Computed values

With DFT-r2SCAN, we obtain for tetragonal Nd₂Ni₂In intermetallic (P4/mbm, No. 127) an energy above hull of 25 meV/atom, a states at Fermi level of 0.64 per eV per atom, an unenhanced Sommerfeld coefficient of 7.50 mJ/(mol K²) and a density of 8.04 g/cm³.

Calculations on amorphous B₂O₃-SiO₂ (42.9 mol% B₂O₃, balance SiO₂) with r2SCAN+rVV10 (remark: a learned potential made the glass) yield a vibrational entropy at 300 K of 1.67 k_B per atom and a zero-point energy of 119 meV/atom.